DFT results

1. a-In2O3-ZnO-WO3-SnO2 (molar ratio 21.2:31.5:24.2:23): r2SCAN+rVV10 (remark: a learned potential made the glass) density 6.75 g/cm³